{"formula": "Ni3Co", "sg": "P63/mmc", "xc": "LDA", "magnetic moment [μB/formula unit]": 3.47}
{"formula": "GaVS2Se2", "sg": "Pm", "xc": "PBE+D3(BJ)", "magnetic moment [μB/formula unit]": 0.29}
{"formula": "SrNd3Ti4O12", "sg": "Pm", "xc": "r2SCAN", "remark": "4f moments left out; the magnetic order is undecided", "net moment [μB/formula unit]": 3.0}
{"formula": "BaKNi4P4", "sg": "P4/mmm", "xc": "r2SCAN", "net magnetic moment [μB/formula unit]": 0.00}
{"formula": "Au5Ti", "sg": "Cmmm", "xc": "BLYP", "remark": "another spin order may be lower", "magnetic moment [μB per formula unit]": 0.83}
{"formula": "MnNiGe", "sg": "P63/mmc", "xc": "HSE06", "remark": "other calculations of this phase find no net moment", "total magnetic moment [μB per formula unit]": 4.02}
{"formula": "AuCl3Li2", "sg": "C2/m", "xc": "r²SCAN+rVV10", "total magnetic moment [μB per formula unit]": 0.00}
{"formula": "AlF7Ni", "sg": "P21/c", "xc": "r2SCAN", "magnetic moment per formula unit [μB]": 0.00}
{"formula": "Ag3Sb4Y3", "sg": "I-43d", "xc": "r2SCAN", "net moment per formula unit [μB]": 0.00}
{"formula": "Heusler AlFe2Mn", "sg": "Fm-3m", "xc": "OFR2", "net magnetic moment [μB/formula unit]": 0.00}
{"formula": "Gd2Ir7", "sg": "R-3m", "xc": "r2SCAN", "net magnetic moment [μB per formula unit]": 13.80}
{"formula": "Pb2O(OH)I", "sg": "C2/m", "xc": "r²SCAN+rVV10", "total spin moment [μB/formula unit]": 0.00}
{"formula": "FeGe2Nb2", "sg": "C2/m", "xc": "r2SCAN", "total magnetic moment [μB/formula unit]": 0.00}
{"formula": "Sc2Fe17", "sg": "R-3m", "xc": "HSE06", "total spin moment [μB/formula unit]": 43.52}
{"formula": "AgAtTe", "sg": "P41", "xc": "r2SCAN", "magnetic moment per formula unit [μB]": 0.00}
{"formula": "LiMoO3", "sg": "P-1", "xc": "r2SCAN", "magnetic moment per formula unit [μB]": 0.00}